First-principles data

ZnIn2SiP4 (I-42m); r2SCAN+rVV10; volume of the conventional unit cell (16 atoms) 351.5 Å³
InBAsSb (R3m); DFT-LDA; conventional cell volume (hexagonal axes, Z = 3) 268.1 Å³
BaNiSn₃ (I4mm); MACE-MPA-0 (machine-learned potential); cell volume (10 atoms) 263.5 Å³
Sn2S3Se (Imm2); HSE; unit-cell volume (24 atoms) 587.4 Å³